Computed values

[r2SCAN+U] tetragonal BaMoO₃ (#123): volumetric mass density = 6.89 g cm⁻³ [lab value: BaMoO3 (cubic perovskite, Pm-3m): density = 7.08 g/cm³ (theoretical density)]
[rev-vdW-DF2] hexagonal Bi₂Ge₂Te₅ (#164): volumetric mass density = 7.09 g cm⁻³, energy above the convex hull of competing phases = 8 meV per atom [lab value: density = 7.244 g/cm³ (trigonal, calculated from lattice parameters)]
[r2SCAN+rVV10] tetragonal Ti₃PdZn₂ (#99): volumetric mass density = 6.90 g cm⁻³, energy above the convex hull of competing phases = 23 meV per atom, E_coh per atom = 4.11 eV per atom, N(EF) = 0.51 per eV per atom
[r2SCAN+rVV10] a-As₂₇Te₇₃ (remark: a learned potential made the glass): gravimetric density = 5.462 g cm⁻³, elastic modulus (E) = 17.881 GPa, average CN = 2.380, average bond length = 2.715 Å, E_form = 0.120 eV per atom
[r2SCAN+U] monoclinic Na₆NiO₄ (#9): volumetric mass density = 3.03 g cm⁻³, energy above the convex hull of competing phases = 22 meV per atom
[r²SCAN] trigonal Ce₂Pt₆Al (#164): volumetric mass density = 14.75 g cm⁻³, energy above the convex hull of competing phases = -19 meV per atom, E_coh per atom = 6.18 eV per atom, N(EF) = 0.86 per eV per atom
[r²SCAN] monoclinic LuSbO₄ (#13): volumetric mass density = 8.03 g cm⁻³, energy above the convex hull of competing phases = 18 meV per atom, E_coh per atom = 5.62 eV per atom
[r2SCAN+rVV10] Al3CO2 (R-3m): volumetric mass density = 3.13 g cm⁻³, energy above the convex hull of competing phases = 298 meV per atom, E_coh per atom = 5.77 eV per atom
[r2SCAN+rVV10] Cs3CuWS5 (P21/m): volumetric mass density = 3.93 g cm⁻³, E_coh per atom = 4.10 eV per atom
[a learned potential] amorphous 25.8Al₂O₃·37.7SrO·36.5SiO₂: specific mass = 3.221 g cm⁻³, atomic number density ρ0 = 69.720 atoms/nm³, ⟨CN_cation⟩ = 4.934
[r²SCAN] tetragonal La₅Ga₂Sn (#140): volumetric mass density = 6.32 g cm⁻³
[r²SCAN] cubic Zr₄Co₇Ge₆ (#229): volumetric mass density = 8.32 g cm⁻³, energy above the convex hull of competing phases = -18 meV per atom, E_coh per atom = 5.19 eV per atom, N(EF) = 0.40 per eV per atom